| Formula | Space group | System | Theory | Remark | Result | experimental value |
|---|---|---|---|---|---|---|
| CaO2 | P42/mnm | - | r²SCAN | - | heat of formation -2.02 eV per atom | CaO2 (CaC2 type, I4/mmm): formation enthalpy = -157.5 kcal/mol (298 K) |
| In2 Mg5 Sn2 | C2/m | - | r²SCAN | - | electric field gradient V_zz at In -6.85 ×10²¹ V/m²; In quadrupolar asymmetry parameter η_Q 0.58; magnitude of the In quadrupole coupling constant 128 MHz; highest-frequency In NQR line 20.7 MHz; electric field gradient V_zz at Sn -5.06 ×10²¹ V/m²; Sn quadrupolar asymmetry parameter η_Q 0.66 | - |
| Ta1 Zn2 | Fd-3m | - | r²SCAN | - | electronic density of states N(E_F) with SO coupling 0.40 per eV per atom; cohesion energy calculated with SO coupling 3.64 eV per atom | - |
| B1 Mg2 Ni6 | Fm-3m | - | r²SCAN | - | magnetization M 0.06 μB/atom | - |
| Fe1 Mn1 Ru4 Zr2 | I4/mmm | - | r²SCAN | without LO-TO splitting | ω_max(Γ) 263 cm^-1 | - |
| La3 O3 Sb1 | C2/m | free carriers (electrons) | r2SCAN + SOC | The undoped crystal's own electrons and holes change the coefficient by 10 μV/K or more up to 10¹⁹ per cm³ at 900 K, and the second set's often at heavier doping and lower temperature too. Those values, of which some even have their sign reversed, hang on the gap, and on giving electrons and holes the same relaxation time. r2SCAN usually makes a gap too narrow. HSE06 gives these bands a gap of 1.26 eV | Seebeck coefficient α for a doping density of 1e+18/cm³ at 300 K -597 μV K⁻¹; Seebeck coefficient α for a doping density of 1e+19/cm³ at 300 K -400 μV K⁻¹; Seebeck coefficient α for a doping density of 1e+20/cm³ at 300 K -211 μV K⁻¹; Seebeck coefficient α for a doping density of 1e+21/cm³ at 300 K -77 μV K⁻¹ | - |
| Ga1 Mg6 Sn5 | P2/m | - | r²SCAN | - | electronic density of states N(E_F) with SO coupling 0.37 per eV per atom | - |
| Cr1 Pt1 Rh2 | I-4m2 | - | r²SCAN | - | product of resistivity and electron mean free path along the least favourable axis 9.52 ×10⁻¹⁶ Ω m² | - |
| Ca4 P5 Pd5 | Cmcm | - | GGA-PBEsol | - | SC gap 0.036 meV; λ_L 75 nm; coherence length ξ 1900 nm; Sommerfeld constant γ including the electron-phonon factor (1 + λ) 15 mJ/(K² mol of formula units); Fermi-level density of states g(E_F) summed over spin 0.33 per eV per atom; intraband plasma frequency Ω_p 3.1 eV | - |
| Cu1 Ga1 Mn1 Ni1 | F-43m | - | r²SCAN | - | absorption cross section per unit volume of a small sphere in water from 400 to 700 nm 19 μm²/μm³; absorption cross section per unit volume of a small sphere in water from 700 to 1350 nm 8.0 μm²/μm³ | - |
| Co2Al9 | P21/c | Co 2p3/2 core level | HSE | - | binding energy with respect to E_F 776.43 eV | - |
| Al1 Bi12 Cs4 Ga3 Sn1 Zn6 | R3m | spin polarization neglected | r²SCAN | - | volume 32.0 A^3/atom | - |
| Ca3(PO4)2 | R-3 | - | r²SCAN | - | modulus of rigidity 50 GPa; Young's modulus 130 GPa | Ca3(PO4)2 (β, R3c): Young's modulus = 130 GPa (ceramic, fully dense, ultrasonic) |
| Cmmm Ta5B6 (010) deposited on I4/mcm Hf2Si (001) | - | - | r2SCAN+rVV10 | - | shortest nearest-neighbor distance across the interface 2.33 Å | - |
| C10H12O4N2 | P-1 | - | r2SCAN+rVV10 | - | d_NN(H–N) 1.02 Å; d_NN(C–H) 1.08 Å; d_NN(C–O) 1.23 Å; C–C nearest-neighbor distance 1.39 Å | - |
| GdO2 | C2/m | - | r²SCAN | - | magnetization M 2.33 μB/atom | - |
| Ag4 Ca1 Sb2 | R-3m | - | r²SCAN | - | Ag 4d orbital occupancy per atom 9.9; Ag 4d-band center vs. E_F (occupied states) -5.12 eV; Sb 5s orbital occupancy per atom 1.8; Sb 5s-band center vs. E_F (occupied states) -9.81 eV; Sb 5p orbital occupancy per atom 4.4; Sb 5p-band center vs. E_F (occupied states) -2.97 eV | - |
| Tl4OsO5 | I4 | - | HSE | - | calculated VBM–CBM gap 1.38 eV | - |
| ordered Ba0.25Sr0.75S | P4/mmm | at T = 300 K | r2SCAN+rVV10 | - | a-axis lattice thermal conductivity 7.5 W/(m K); κ_ph ∥ b 7.5 W/(m K); κ_ph ∥ c 5.1 W/(m K) | - |
| α-germanium selenide | Pnma | selenium diffusion via vacancies, ion charge: -2, path: the easiest that leads in all three directions | r2SCAN+rVV10 on a learned potential's paths | - | activation energy for migration in all three dimensions 1.07 eV | - |
| EuAl2Ge2 | P-3m1 | - | r²SCAN | metallic, and in good metals electrons carry most of the heat | Pugh ratio (K/G) 1.45; longitudinal acoustic velocity 4.79 km/s; speed of sound (transverse waves) 2.87 km/s; Debye sound velocity v_D 3.18 km/s; Θ_D 337 K; minimum lattice contribution to the thermal conductivity 0.74 W/(m K) | - |
| Ca2Pd2Pb | Immm | - | r²SCAN | - | magnetization M 0.00 μB/atom | - |
| O6 Te1 Y2 | P321 | - | r²SCAN | - | distance to the convex hull 12 meV/atom; cohesion energy 5.84 eV per atom; ρ_calc 5.42 g/cm³; E_form (SOC) -2.770 eV per atom | - |
| Mn1 O4 Sn1 Zn1 | P4_122 | - | HSE | - | calculated VBM–CBM gap 2.63 eV | - |
| O6 Pb2 Ti1 V1 | Pmm2 | - | r2SCAN+DMFT at 600 K with no U on the anions | - | photon energy at α = 5 × 10⁴ cm⁻¹ for an insulator in DMFT 1.7 eV; DMFT-calculated solar absorptivity of the insulator at a film thickness of 200 nm 31 %; absorption coefficient at a wavelength of 633 nm from dynamical mean-field theory 2.7 per μm; R(633 nm) from DMFT 18 % | - |
| I4/mmm TiAl3(001) on I-43m Ca4Al6O13(100) | - | - | r2SCAN+rVV10 with HSE06 band edges | this method failed a lab check: a barrier's change between two metals on one substrate | n-SBH 2.48 eV; p-SBH 3.11 eV | - |
| Ir1 Sb2 | P2_1/c | tin-on-antimony substitution (SnSb), at (0.35, 0.13, 0.62) on a 4e lattice site | HSE | - | acceptor ionization energy (0/-1) 0.00 eV; acceptor level (0/-1) below E_c 0.76 eV | - |
| Sr3CrTi2O9 | C2/m | - | r2SCAN+U | - | bulk elastic modulus 188 GPa | - |
| Ge2 Pt1 Rh1 | Pmc2_1 | - | r²SCAN | - | electric field gradient V_zz at Rh 4.48 ×10²¹ V/m² | - |
| Mo2AlC MAX phase | P63/mmc | - | r²SCAN | - | modulus of rigidity 129 GPa; Young's modulus 322 GPa; Poisson ratio 0.24; ρ_calc 7.26 g/cm³; B 208 GPa; universal anisotropic index 0.12 | - |
| Ga1 Ir1 Li2 | F-43m | hole transport | r2SCAN + SOC | The undoped crystal's own electrons and holes change the coefficient by 10 μV/K or more up to 10²¹ per cm³ at 300 K, up to 10²¹ at 600 K and up to 10²¹ at 900 K, and the second set's often at heavier doping and lower temperature too. Those values, of which some even have their sign reversed, hang on the overlap, and on giving electrons and holes the same relaxation time. HSE06 gives these bands no gap | Seebeck coefficient α for a doping density of 1e+18/cm³ at 600 K -9 μV K⁻¹; Seebeck coefficient α for a doping density of 1e+19/cm³ at 600 K -9 μV K⁻¹; Seebeck coefficient α for a doping density of 1e+20/cm³ at 600 K -9 μV K⁻¹; Seebeck coefficient α for a doping density of 1e+21/cm³ at 600 K -10 μV K⁻¹ | - |
| TiTa2Nb | F-43m | - | r2SCAN + SOC | - | orbital magnetic moment of titanium with spins along the a axis -0.065 Bohr magnetons; orbital magnetic moment of niobium with spins along the a axis 0.009 Bohr magnetons | - |